Simulation summary

r2SCAN+rVV10 run on Ag₂PtBr₅ [Cmcm, #63] finished: absorptive part of the interband relative permittivity at 0.5 eV = 0.06, absorptive part of the interband relative permittivity at 0.75 eV = 0.29, absorptive part of the interband relative permittivity at 1 eV = 0.50, absorptive part of the interband relative permittivity at 1.25 eV = 0.57, absorptive part of the interband relative permittivity at 1.5 eV = 0.89, absorptive part of the interband relative permittivity at 2 eV = 1.8
DFT (r2SCAN) run on CaTa2Si4O14 [Pmc21] finished: formation energy per atom = -3.1 eV/atom
DFT (r2SCAN) run on Sc2TaRu3 [Cmmm], (130) surface, ending in half a plane of Ru over Sc2Ta finished: surface energy per unit area = 2.6 J m⁻²
r2SCAN+rVV10 run on Ca2PbUS6 [R3] finished: E_above_hull = 109 meV/atom, cohesive energy E_c = 4.78 eV/atom, crystallographic density D_x = 4.57 g/cm³, ΔH_f (incl. SOC) = -1.570 eV/atom
SOGGA11 run on WMoNiAl [F-43m] finished: density of states within about 0.2 eV of the Fermi energy = 0.821 states/eV per atom, ⟨v_F⟩ = 3.094 10⁵ m/s
r2SCAN+rVV10 run on C₃H₅CuIN₃S [P2₁/c, #14] finished: S quadrupolar coupling magnitude = 36.1 MHz, highest ν_NQR(S) = 18.4 MHz, EFG V_zz (I) = 27.5 ×10²¹ V/m², η_Q(I) = 0.68, I quadrupolar coupling magnitude = 458 MHz, highest ν_NQR(I) = 128 MHz
DFT (r2SCAN) run on CoRh₂Pd₂ [I4/mmm, #139], at the lattice parameters of CoPt₂Pd₂ finished: mean nearest-neighbour distance = 2.649 Å, average nearest-neighbor distance at the 12-coordinate Rh site = 2.712 Å
hybrid DFT (HSE06) run on NdPd2Sn2 [I4/mmm], -1% uniaxial strain along [100] finished: largest atomic spin magnetic moment = 3.092 Bohr magnetons
DFT (r2SCAN) run on NaV₂O₆H [C2/c, #15] finished: E_above_hull = 56 meV/atom, cohesive energy E_c = 5.21 eV/atom, crystallographic density D_x = 2.63 g/cm³
DFT (r2SCAN) run on Y2Mg3 [P4/mmm] finished: unscreened plasma energy of the conduction electrons = 2.55 eV, minimum unscreened plasma energy over polarizations = 1.99 eV, lowest plasmon frequency = 11.48 eV, localized surface plasmon resonance quality factor −ε_1/ε_2 at 633 nm = 0.51, solar absorptance α_s (opaque) = 36 %, visible light transmission (VLT) through a 10 nm film = 29 %
r2SCAN+rVV10 run on Bi₂Al₄O₈(O₂) [Pnma, #62], spin-restricted finished: calculated smallest direct band-gap energy E_g,dir = 3.38 eV
DFT (r2SCAN) run on Nb₂VTe₄ [C2/m, #12] finished: Bader volume averaged over Nb sites = 16.2 Å3, Bader volume averaged over V sites = 12.8 Å3, Bader volume averaged over Te sites = 31.4 Å3
optB88-vdW run on ordered NbOI₀.₅Br₁.₅ [P1, #1], +1% [010] uniaxial strain finished: strain energy = 0.700 meV/atom, axial stress under uniaxial loading (tensile positive) = 0.928 GPa
DFT (r2SCAN) run on Ba₅Zn₄Al [P4/mmm, #123] (remark: metallic, and in good metals electrons carry most of the heat) finished: ratio of bulk to shear moduli (K/G) = 1.44, P-wave velocity V_P = 3.09 km s⁻¹, shear wave velocity = 1.85 km s⁻¹, Debye velocity = 2.05 km s⁻¹, Debye temp. = 188 K, minimum lattice thermal conductivity = 0.36 W/(m·K)
r2SCAN+U+rVV10 shifted to the HSE06 gap run on C₂H₁₄F₄N₂O₂V [P-1, #2] finished: real part of the refractive index at 589 nm with the electric field 12° off the b axis = 1.50, refractive index (589 nm, nearly ⊥ bc plane) = 1.52, 589 nm refractive index for polarization 32° off the c-axis = 1.63
DFT (r2SCAN) run on NdPdGa [Pnma] finished: Ga quadrupolar coupling magnitude = 21.3 MHz, highest ν_NQR(Ga) = 10.9 MHz